Simulation summary

According to r2SCAN, Fe6NiP4 in P-6m2 has a plasma energy of 1.87 eV, a vF,rms of 1.75 ×10⁵ m/s, a bulk resistivity × electron mean free path of 28.6 ×10⁻¹⁶ Ω m², a minimum plasma energy ħω_p of 1.57 eV, a largest principal plasma frequency of 2.35 eV and a resistivity–mean free path product along the best axis of 16.3 ×10⁻¹⁶ Ω m². According to r2SCAN, ZrNbAl2 in P4/mmm has a plasma energy of 5.59 eV, a vF,rms of 6.58 ×10⁵ m/s, a bulk resistivity × electron mean free path of 10.8 ×10⁻¹⁶ Ω m², a minimum plasma energy ħω_p of 5.56 eV, a largest principal plasma frequency of 5.66 eV and a resistivity–mean free path product along the best axis of 9.89 ×10⁻¹⁶ Ω m². At the r2SCAN+rVV10 level, Ac4RhPtBr2 in P2/m shows a plasma energy of 2.69 eV, a vF,rms of 4.30 ×10⁵ m/s, a bulk resistivity × electron mean free path of 30.9 ×10⁻¹⁶ Ω m², a minimum plasma energy ħω_p of 0.96 eV, a largest principal plasma frequency of 3.29 eV and a resistivity–mean free path product along the best axis of 20.8 ×10⁻¹⁶ Ω m². At the r2SCAN level, ScMg4Zn7 in P3m1 shows a plasma energy of 4.10 eV, a vF,rms of 5.57 ×10⁵ m/s, a bulk resistivity × electron mean free path of 17.4 ×10⁻¹⁶ Ω m², a minimum plasma energy ħω_p of 3.87 eV, a largest principal plasma frequency of 4.21 eV and a resistivity–mean free path product along the best axis of 16.5 ×10⁻¹⁶ Ω m². According to r2SCAN, YMg5Sn6 in C2/m has a plasma energy of 5.32 eV, a vF,rms of 8.45 ×10⁵ m/s, a bulk resistivity × electron mean free path of 15.7 ×10⁻¹⁶ Ω m², a minimum plasma energy ħω_p of 3.14 eV, a largest principal plasma frequency of 6.14 eV and a resistivity–mean free path product along the best axis of 12.1 ×10⁻¹⁶ Ω m². According to r2SCAN+rVV10, MgTi3S6 in P-3m1 has a plasma energy of 1.42 eV, a vF,rms of 2.27 ×10⁵ m/s, a bulk resistivity × electron mean free path of 58.3 ×10⁻¹⁶ Ω m², a minimum plasma energy ħω_p of 0.08 eV, a largest principal plasma frequency of 1.74 eV and a resistivity–mean free path product along the best axis of 38.9 ×10⁻¹⁶ Ω m². At the r2SCAN level, Sc5ZrRu4 in P4/mmm shows a plasma energy of 4.81 eV, a vF,rms of 4.83 ×10⁵ m/s, a bulk resistivity × electron mean free path of 11.2 ×10⁻¹⁶ Ω m², a minimum plasma energy ħω_p of 3.44 eV, a largest principal plasma frequency of 5.36 eV and a resistivity–mean free path product along the best axis of 9.42 ×10⁻¹⁶ Ω m². At the r2SCAN level, MnCu4Au5 in P4/mmm shows a plasma energy of 7.43 eV, a vF,rms of 10.2 ×10⁵ m/s, a bulk resistivity × electron mean free path of 9.54 ×10⁻¹⁶ Ω m², a minimum plasma energy ħω_p of 7.24 eV, a largest principal plasma frequency of 7.81 eV and a resistivity–mean free path product along the best axis of 9.20 ×10⁻¹⁶ Ω m².